Calculated properties

Compound; Theory; Remark; Result
KTa0.25Nb0.75O3–PbTiO3 heterointerface, strained to KTa0.25Nb0.75O3 (001); a dielectric-dependent hybrid+SOC; -; "hole barrier from the first layer into the second -1.054 eV; calculated first layer's gap 3.019 eV; calculated second layer's gap 2.360 eV"
PbSn0.25Ti0.75O3–CaHfO3 heterointerface, strained to SrTiO3 (001); a dielectric-dependent hybrid+SOC; -; "hole barrier from the first layer into the second 1.38 eV; calculated first layer's gap 2.54 eV; calculated second layer's gap 6.71 eV"
Hg0.375Cd0.625S0.3125Se0.6875–In0.0625Al0.9375P0.125Sb0.875 heterointerface, strained to AlAs0.0625Sb0.9375 (110); HSE06+SOC; -; "hole barrier from the first layer into the second -0.881 eV; calculated first layer's gap 0.808 eV; calculated second layer's gap 1.406 eV"
PbZr0.5Ti0.5O3–LaScO3 heterointerface, strained to GdScO3 (001); a dielectric-dependent hybrid+SOC; -; "hole barrier from the first layer into the second 0.909 eV; calculated first layer's gap 3.102 eV; calculated second layer's gap 6.209 eV"
ZnMgS (43.75% Zn)–GaP heterointerface, strained to Zn0.4375Mg0.5625S (110); HSE06+SOC; -; "hole barrier from the first layer into the second -1.74 eV; calculated first layer's gap 3.94 eV; calculated second layer's gap 2.12 eV"
SrHf0.5Sn0.5O3–PbZrO3 heterointerface, strained to SrHf0.5Sn0.5O3 (001); a dielectric-dependent hybrid+SOC; -; "hole barrier from the first layer into the second -1.498 eV; calculated first layer's gap 6.754 eV; calculated second layer's gap 3.454 eV"
β-Al0.25Ga1.75O3/β-AlIn0.25Ga0.75O3 on β-AlIn0.25Ga0.75O3(−201); a dielectric-dependent hybrid+SOC; this method failed a lab check: barrier for holes; hole barrier from the first layer into the second 0.004 eV
β-(In0.125Ga0.875)2O3–β-Al1.25In0.5Ga0.25O3 heterointerface, strained to β-Al1.25In0.5Ga0.25O3 (001); a dielectric-dependent hybrid+SOC; this method failed a lab check: barrier for holes; hole barrier from the first layer into the second 0.191 eV